DFT results

crystal  symmetry  case  theory  remark  result
Sm3Bi5O12  P1  -  HSE06 hybrid DFT  4f moments left out  net magnetic moment 0.00 μB per atom
PdRhSe4  No. 10  -  r2SCAN+rVV10  -  colour CIELAB (L*) 81; colour CIELAB (a*) -1; colour CIELAB (b*) 3; colour CIELAB (C*) 3
LiLaCe2N4  Cmcm  -  r2SCAN shifted to the HSE06 gap  -  refractive index at 589 nm (along a) 3.46; refractive index at 589 nm (along b) 3.42; refractive index at 589 nm (along c) 3.24
CuMnO2  No. 12  -  a test of r2SCAN+U's magnetic order (no splitting calculated)  not an altermagnet  mean altermagnetic splitting in HSE06 0.000 eV
Hf2Ni4ZnIn  No. 164  -  r2SCAN meta-GGA  -  colour CIELAB (L*) 72; colour CIELAB (a*) 6; colour CIELAB (b*) -1; colour CIELAB (C*) 6
Mg6Pt5Ag  No. 10  -  r2SCAN meta-GGA  -  calculated band gap with spin-orbit coupling 0.00 eV
Pm-3m ZrRu(110) on Cc Cu2SnS3(010)  -  -  r2SCAN+rVV10  -  shortest distance across 2.45 Å; interface dipole -0.41 eV
In7AlP8  No. 160  -  DFT (PBEsol)  -  lowest optical phonon at the zone centre (negative if imaginary) 27.88 cm⁻¹
Rb4Ce3YS8  No. 166  -  HSE06 hybrid DFT  -  calculated band gap 2.95 eV
LiYSSe  No. 160  -  PET-OMAD-S+D3(BJ) (machine-learned potential)  -  lowest optical phonon at the zone centre (negative if imaginary) 145.7 cm⁻¹
InSe(0001) (P6_3/mmc) grown on cubic Si(111)  -  -  r2SCAN+rVV10  -  shortest distance across 2.31 Å
NaGaTe2  No. 115  (001) in-plane biaxial strain of -1%  HSE06 hybrid DFT  -  calculated smallest direct gap 1.244 eV; median energy of the optical transitions 5.404 eV; energy relative to the unstrained cell 1.225 meV/atom; mean in-plane stress, positive in tension -0.528 GPa
RbKNa2I4  No. 10  -  r2SCAN+rVV10  -  electron mass (at 2° from the normal to the ab plane) 0.31 m_e; electron mass (across that direction) 0.32 m_e
LiN3  No. 166  -  evGW0@r2SCAN  -  calculated smallest direct gap 7.985 eV
Cr2CoRu  No. 71  -  r2SCAN+SOC  -  orbital moments (spins along c, Co) 0.072 μB; orbital moments (spins along a, Co) 0.066 μB
InAsTe3  No. 11  -  r2SCAN+rVV10  -  exfoliation energy 20.1 meV/Å²; exfoliation energy 59 meV/atom; layer ionisation energy 5.31 eV
TaTe2  Fmm2  -  r2SCAN+rVV10  -  electrons per atom (filled shells, Ta 5d) 4.0; band centre from the Fermi level (filled shells, Ta 5d) -2.33 eV; electrons per atom (filled shells, Te 5s) 1.8; band centre from the Fermi level (filled shells, Te 5s) -11.14 eV; electrons per atom (filled shells, Te 5p) 4.2; band centre from the Fermi level (filled shells, Te 5p) -2.79 eV
Ta3Co2Cu  No. 123  -  EAM (force field)  doubtful: it relaxed to a cell whose proportions differ from the given one's by over 8%; without LO-TO splitting  highest zone-center phonon frequency 255 cm⁻¹
KNaS2O7  No. 2  -  r2SCAN meta-GGA  -  rms displacement at 298 K (K, a) 0.192 Å; rms displacement at 298 K (K, b) 0.148 Å; rms displacement at 298 K (K, c) 0.150 Å; rms displacement at 298 K (Na, a) 0.124 Å; rms displacement at 298 K (Na, b) 0.208 Å; rms displacement at 298 K (Na, c) 0.147 Å
Ag7AuSn  Imm2  -  r2SCAN meta-GGA  -  volume 18.0 Å³ per atom
CdZn2Sn3N6  No. 4  -  r2SCAN+rVV10  -  formation energy -0.07 eV per atom
TaSeS  No. 160  -  r2SCAN+rVV10  -  resistivity times mean free path along worst axis 596 ×10⁻¹⁶ Ω m²; spin polarisation of current 9 %
RbLiZrS3  P21/m  -  r2SCAN meta-GGA  -  formation energy -1.73 eV per atom
Y8Ge5Bi  No. 82  -  r2SCAN meta-GGA  -  plasma frequency 1.34 eV; rms Fermi velocity 1.81 ×10⁵ m/s; resistivity times mean free path 55.9 ×10⁻¹⁶ Ω m²; lowest plasma frequency 1.19 eV; highest plasma frequency 1.60 eV; resistivity times mean free path along best axis 40.6 ×10⁻¹⁶ Ω m²